[r2SCAN+rVV10] Ba2MnAuTe2F3 (C2/m, monoclinic): ρ = 6.26 g/cm3, energy above the convex hull of competing phases = 75 meV/atom, cohesive energy per atom = 4.57 eV atom⁻¹
[r2SCAN+rVV10] HgZn4Se5 (I-4, tetragonal): ρ = 6.04 g/cm3, energy above the convex hull of competing phases = 9 meV/atom, cohesive energy per atom = 2.80 eV atom⁻¹
[r2SCAN] La8Fe4Ti4GeAsP2N12 (Pm): ρ = 6.25 g/cm3, cohesive energy per atom = 5.84 eV atom⁻¹, density of states at the Fermi energy = 0.049 per eV per atom
[r2SCAN+rVV10] La3Cu3As4 (I-43d): ρ = 7.26 g/cm3, energy above the convex hull of competing phases = 95 meV/atom, cohesive energy per atom = 4.78 eV atom⁻¹
[r2SCAN+rVV10] MoGeBi (Pnma): ρ = 9.84 g/cm3, energy above the convex hull of competing phases = 401 meV/atom, cohesive energy per atom = 3.92 eV atom⁻¹, density of states at the Fermi energy = 0.54 per eV per atom
[r2SCAN] ThCo3 (R-3m, rhombohedral): ρ = 11.23 g/cm3, energy above the convex hull of competing phases = 54 meV/atom, cohesive energy per atom = 5.07 eV atom⁻¹
[r2SCAN] BaGe2P2 (P4_2mc, tetragonal): ρ = 4.56 g/cm3, energy above the convex hull of competing phases = -21 meV/atom, cohesive energy per atom = 3.94 eV atom⁻¹; vs expt.: density = 4.6 g/cm³ (single crystal, measured density)
[r2SCAN+rVV10] melt-quenched amorphous Ge0.28As0.27Te0.26S0.19 (remark: a learned potential made the glass): mass density = 4.621 g/cm3, E-modulus = 26.522 GPa, average CN = 2.833, average nearest-neighbor bond length = 2.485 Å, formation energy relative to the pure elements = -0.016 eV atom⁻¹